DFT results

We ran r²SCAN on Cu3Ag2Sn (space group Amm2) (+1.2% strain applied along the [100] axis) and found that its distance from Cu to its farthest first-shell neighbor is 2.998 angstrom and its mean transverse normal strain is -0.499 %.